Simulation summary

crystal	symmetry	system	theory	remark	result
Cu2HgSnS4	I-42m	-	HSE06+SOC	-	undoped conductivity over relaxation time (600 K) 0.0044 ×10¹⁸ per Ω m s; undoped conductivity over relaxation time (900 K) 0.083 ×10¹⁸ per Ω m s
Cr3Si-type Ta3Pt	-	-	r2SCAN	-	interband ε2 (3 eV) 17; interband ε2 (5 eV) 11
LaCuC	#12	-	r2SCAN	-	absorption of a small sphere in water (400 to 700 nm) 25 μm²/μm³; absorption of a small sphere in water (700 to 1350 nm) 8.0 μm²/μm³
Mg2HgTe3	#9	point defect Te_Hg	r2SCAN+rVV10 with HSE06 band edges	-	transition level above valence band (-1/-2) 1.53 eV; transition level below conduction band (-1/-2) 0.54 eV
LaIr2In5	#71	-	r2SCAN	-	energy of formation -0.46 eV/atom
Ga(NO2)(NO3)4	C2	-	DD-RSH-CAM with spin-orbit coupling	-	calculated band gap 7.37 eV
Zn3Mn9O16	#115	(110) facet	r2SCAN	-	surface energy 1.19 J/m2
cobalt metastannate (CoSnO3)	#148	-	r2SCAN+U	-	nearest neighbours (Sn–O) 2.04 Å; nearest neighbours (Co–O) 2.06 Å
Mg4Ag3Sn	#166	-	r2SCAN	-	nearest neighbours (Mg–Ag) 2.79 Å; nearest neighbours (Mg–Sn) 2.97 Å
ScPt2Zn	#139	-	r2SCAN+SOC	-	density of states within about 0.4 eV of the Fermi level 0.311 states/eV per atom
LaY2Sb3	#164	-	r2SCAN+rVV10	-	resistivity times mean free path along worst axis 92.2 ×10⁻¹⁶ Ω m²
Ba7FeBi2O2	I4/mmm	-	PBEsol	-	largest spin moment on one atom 2.764 μB
ScInGeBr6	#149	-	HSE06	-	calculated least direct gap 3.16 eV; calculated band gap with spin-orbit coupling 2.97 eV
BaNiGe3	#107	-	SevenNet-l3i5 (machine-learned potential)	-	volume 20.9 Å³/atom
K2TlLaF8	P2/m	-	r2SCAN	-	energy above hull 47 meV/atom; cohesive energy 4.41 eV/atom; density 4.92 g/cm³; formation energy with spin-orbit coupling -3.174 eV/atom
tetragonal YOCl	P4/nmm	-	r2SCAN	-	calculated band gap 5.61 eV
CeFeGe3	#107	point defect V_Fe^{0}	r2SCAN	-	change of the net moment by a vacancy 0.16 μB
Ca2PbTeO6	R3	-	r2SCAN+SOC	-	valence spin splitting 3 meV; conduction spin splitting 14 meV; conduction spin splitting coefficient α 0.26 eV Å
LiCu4Cd6Ga5S16	#3	-	r2SCAN	-	net moment 0.00 μB/atom
ferroelectric tin thiohypodiphosphate	-	electrons	r2SCAN+SOC	-	highest power factor over relaxation time (300 K) 8.2 ×10¹⁰ W/(m K² s); highest power factor over relaxation time (600 K) 18 ×10¹⁰ W/(m K² s); highest power factor over relaxation time (900 K) 24 ×10¹⁰ W/(m K² s)
Li4PmDy3Se8	#166	-	r2SCAN shifted to the HSE06 gap	-	refractive index at long wavelengths 2.48; electronic permittivity 6.18; refractive index at 589 nm 2.67; birefringence at long wavelengths 0.112; birefringence at 589 nm 0.153; onset of direct absorption at 1 per μm 3.35 eV
SrPtZn	Pnma	-	r2SCAN	metallic, and in good metals electrons carry most of the heat	bulk over shear modulus 2.43; longitudinal sound speed 3.57 km/s; transverse sound speed 1.84 km/s; mean sound speed 2.06 km/s; Debye temperature 220 K; minimum lattice thermal conductivity 0.52 W/(m K)
ScHfAg4	#123	(101) facet, thickness t = 13.0 Å	LDA	-	work function 4.69 eV
SrScZn3	#166	-	r2SCAN+rVV10	-	bulk modulus 43 GPa
SrNiSi2	#166	-	r2SCAN	-	mean interband ε2 from 800 to 2500 nm 13
LiHgO	#12	-	r2SCAN+rVV10	-	hole density of states mass 2.2 m_e; effective density of valence states at 300 K 8.3e+19 per cm³; distance to the next valence band 0.88 eV
AlB2-type titanium diboride	-	point defect Li_Ti, 1/8 substitution	HSE06	-	density of states within about 0.4 eV of the Fermi level 0.142 states/eV per atom
K2SnSeTe	#11	-	r2SCAN-L	-	volume 39.1 Å³/atom
MgGa2GeN4	#121	holes	r2SCAN+SOC	-	highest power factor over relaxation time (300 K) 27 ×10¹⁰ W/(m K² s); highest power factor over relaxation time (600 K) 68 ×10¹⁰ W/(m K² s); highest power factor over relaxation time (900 K) 95 ×10¹⁰ W/(m K² s)
Li2PtP	R3m	-	r2SCAN	-	volume 14.7 Å³/atom
tetragonal silicon disulfide	#122	-	r2SCAN	-	electron density of states mass 0.54 m_e; effective density of conduction states at 300 K 9.9e+18 per cm³; distance to the next conduction band 1.16 eV; hole mass 1.4 m_e; hole density of states mass 3.3 m_e; effective density of valence states at 300 K 1.5e+20 per cm³
CoPtO4	#43	-	r2SCAN+U	-	elastic constant (C44) 128 GPa; elastic constant (C55) 110 GPa; elastic constant (C66) 217 GPa